Calculated properties

Crystal & Space group & System & Functional & Remark & Result \\
\hline
AgMnO$_{2}$ & C2/m, monoclinic & - & r2SCAN+U & - & shear modulus G 36.0 GPa; modulus of elasticity 98.3 GPa; Poisson's ratio ν 0.37; density 6.42 g cm⁻³; hydrostatic bulk modulus 109 GPa; elastic anisotropy index Aᵁ 7.3 \\
AsCl11 & P-1 & - & r2SCAN+rVV10 & - & energy above the ground-state hull 71 meV/atom; atomization energy per atom 1.83 eV atom⁻¹; density 2.51 g cm⁻³ \\
RhPO$_{4}$ & Imma, orthorhombic & - & r²SCAN & - & mean Rh Bader volume 11.9 Å3; mean P Bader volume 2.9 Å3; mean O Bader volume 13.7 Å3 \\
Tb$_{2}$Ni$_{2}$Sn & P4/mbm, tetragonal & - & r²SCAN & - & shear modulus G 37.0 GPa; modulus of elasticity 98.1 GPa; Poisson's ratio ν 0.32; density 9.33 g cm⁻³; hydrostatic bulk modulus 92.8 GPa; elastic anisotropy index Aᵁ 0.43 \\
PbSeBr$_{6}$ & R-3, rhombohedral & - & r2SCAN shifted to the HSE06 gap+SOC & - & refractive index extrapolated to infinite wavelength 2.79; electronic contribution to the dielectric constant 7.80; 589 nm refractive index 3.62; double refraction at long wavelengths 0.025; refractive-index anisotropy at 589 nm 0.115; threshold energy for direct absorption of 1 per micrometer 1.67 eV \\
NdB$_{6}$ (111) (Pm-3m)/PtSi (011) (Pnma) interface & - & - & r2SCAN+rVV10 & - & separation work 1.89 J/m2; minimum atom–atom distance between film and substrate 1.98 Å; work function of NdB$_{6}$ minus that of PtSi -0.876 eV \\
Ba$_{3}$Pd$_{4}$Bi$_{4}$ & Immm, orthorhombic & - & r2SCAN+rVV10 & - & average interband contribution to Im(ε) in the 800–2500 nm range 21 \\
EuHgGeSe4 & Ama2 & - & r2SCAN+rVV10 & - & elastic stiffness C44 25.3 GPa; elastic stiffness C55 20.0 GPa; elastic stiffness C66 12.7 GPa \\
LaPt$_{2}$In & R-3m, rhombohedral & - & r²SCAN & - & hyperbolic bandwidth 0.00 eV; average interband contribution to Im(ε) in the 800–2500 nm range 30 \\
MgGaAlO$_{4}$ & P4$_{1}$22, tetragonal & - & r²SCAN & - & B/G 2.02; longitudinal wave velocity 8.50 km s⁻¹; S-wave velocity V$_{S}$ 4.65 km s⁻¹; Debye velocity 5.18 km s⁻¹; Debye temperature T$_{D}$ 718 K; κ$_{ph}$,min 2.1 W m⁻¹ K⁻¹ \\
YRuCu & Cmcm, orthorhombic & - & r²SCAN & - & V$_{zz}$ at the Cu nucleus -5.80 ×10²¹ V/m²; EFG asymmetry (Cu) 0.88; Cu quadrupolar coupling constant C$_{Q}$ (absolute value) 30.9 MHz; highest Cu NQR frequency 17.3 MHz \\
Sr6Sc2Al4O15 & C2 & Al vacancy, site 4c at 0.19 0.04 0.76, in the growth that favours it most & r2SCAN with HSE06 band edges & further charges may be stable & formation energy (charge +3, Fermi level at VBM) 0.26 eV; formation energy (charge +2, Fermi level at VBM) 1.30 eV; formation energy (charge +1, Fermi level at VBM) 2.47 eV; formation energy (charge 0, Fermi level at VBM) 4.18 eV; formation energy (charge -1, Fermi level at VBM) 6.10 eV; formation energy (charge -2, Fermi level at VBM) 7.92 eV \\